With DFT-r2SCAN, we obtain for the V6Mo5Ru (120) surface (Immm, orthorhombic) a work function Φ of 4.03 eV. Calculations on the SmPt4In (111) surface (F-43m, cubic) (outermost layer half a plane of In, subsurface 3 Pt) with DFT-r2SCAN yield a work function Φ of 4.53 eV. Calculations on the IrVO5 (001) surface (C2/c, monoclinic) (outermost layer half a plane of O, subsurface Ir) with DFT-r2SCAN yield a work function Φ of 6.20 eV. Calculations on the Sc4Pt3Zn (10-11) surface (R-3m, rhombohedral) (outermost layer Zn, subsurface Sc) with DFT-r2SCAN yield a work function Φ of 3.67 eV. Calculations on the Ti2PBi (11-20) surface (P63/mmc, hexagonal) (film 3.6 angstroms in thickness) with r2SCAN+SOC yield a work function Φ of 4.66 eV. Calculations on the Sr2Ga2Ge (001) surface (C2/m, monoclinic) (film 10.5 angstroms in thickness) with DFT-r2SCAN yield a work function Φ of 2.68 eV. Calculations on the TiBi2 (101) surface (I4/mcm, tetragonal) (film 11.2 angstroms in thickness) with optB86b-vdW yield a work function Φ of 4.21 eV. With DFT-r2SCAN, we obtain for the Co8Pd (301) surface (I4/mmm, tetragonal) (outermost layer Co8Pd, subsurface Co8Pd) a work function Φ of 4.96 eV. Calculations on the TiNi5 (010) surface (Cmmm, orthorhombic) (film 21.1 angstroms in thickness) with DFT-PBEsol yield a work function Φ of 4.69 eV. Calculations on the TiTa2N (210) surface (P4/nmm, tetragonal) with DFT-r2SCAN yield a work function Φ of 3.75 eV. Calculations on the MnFeB (100) surface (C2/m, monoclinic) with DFT-r2SCAN yield a work function Φ of 3.92 eV. With DFT-PBEsol, we obtain for the NdNiSiN (110) surface (P4/nmm, tetragonal) (NSP calculation) a work function Φ of 3.39 eV. With DFT-r2SCAN, we obtain for the Fe2Pt3Al (001) surface (P2/m, monoclinic) a work function Φ of 4.77 eV. Calculations on a (100) slab of Mg4Pt2Ga3 (≈14-Å-thick layer, indices in the ordered crystal's lattice basis) with SCAN+rVV10 yield a work function Φ of 3.24 eV. With DFT-r2SCAN, we obtain for the YRhSn (10-10) surface (P-62m, hexagonal) (outermost layer half a plane of YRhSn, subsurface Sn) a work function Φ of 3.79 eV. With r2SCAN+rVV10, we obtain for the TlGeTe2 (312) surface (I4/mcm, tetragonal) a work function Φ of 4.30 eV.